Compound, Space group, Functional, Atomic volume [A^3/atom]
La4IrPd, "C2/c, monoclinic", r2SCAN, 32.0